DFT results

1. ZnTa₂O₆ (zinc tantalate) (Imm2, No. 44): r2SCAN meta-GGA refractive index for polarisation parallel to the a-axis 2.316, n_b 2.284, n_c 2.173
2. KHg₂F₆ (C2/m, No. 12): r2SCAN+rVV10 L* (CIELAB colour) 44, CIELAB red-green coordinate a* 12, CIELAB b* 21, CIELAB chroma C* 24
3. ZrNb₃ (Fm3̄m, No. 225): r2SCAN meta-GGA G-modulus 18 GPa, E-modulus 52 GPa; vs measured: Nb0.75Zr0.25 (alloy, Im-3m): Young's modulus = 84.8 GPa (polycrystal, 300 K, 0.25 mm wire)
4. YRhPd₄ (Cmmm, No. 65): r2SCAN meta-GGA volume 17.4 Å^3/atom